{"formula": "melilite-type strontium magnesium disilicate", "case": "neutral Va_O, O-rich growth conditions, 2c site at fractional coordinates (0, 0.5, 0.84)", "xc": "r2SCAN meta-GGA", "E_f (unrelaxed) [eV]": 6.70, "change in net magnetisation [Bohr magnetons]": 0.0}
{"formula": "delafossite YCuO2", "sg": "R-3m", "case": "neutral Va_Cu, Cu-rich limit", "xc": "r2SCAN meta-GGA", "E_f (unrelaxed) [eV]": 2.22, "change in net magnetisation [Bohr magnetons]": 1}
{"formula": "Mg2Ru5B4 (magnesium ruthenium boride)", "sg": "Pbam", "case": "neutral Va_B, 4g site at (0.04, 0.59, 0), under B-rich conditions", "xc": "r2SCAN meta-GGA", "E_f (unrelaxed) [eV]": 2.41, "change in net magnetisation [Bohr magnetons]": 0.0}
{"formula": "dicalcium ruthenate", "sg": "P21/c", "case": "neutral Va_Ca, Ca-rich limit", "xc": "r2SCAN meta-GGA", "E_f (unrelaxed) [eV]": 6.99, "change in net magnetisation [Bohr magnetons]": 2}
{"formula": "BaMg2P2 (barium magnesium phosphide)", "sg": "P-3m1", "case": "neutral Va_P, P-rich limit", "xc": "r2SCAN+rVV10", "E_f (unrelaxed) [eV]": 4.06}
{"formula": "MgZnSi2As4", "sg": "I-4", "case": "neutral As vacancy, As-rich", "xc": "r2SCAN meta-GGA", "E_f (unrelaxed) [eV]": 3.43, "change in net magnetisation [Bohr magnetons]": 1}
{"formula": "monoclinic NiCo2Se4", "sg": "C2/m", "case": "neutral Va_Co, Co-rich limit", "xc": "r2SCAN meta-GGA", "E_f (unrelaxed) [eV]": 1.44}
{"formula": "Sb2S3", "sg": "C2/m", "case": "neutral Sb vacancy, site 4i at 0.01 0 0.29, Sb-rich", "xc": "r2SCAN+rVV10", "remark": "ends as S on Sb's site beside a vacancy of S", "E_f (unrelaxed) [eV]": 3.99, "change in net magnetisation [Bohr magnetons]": 1}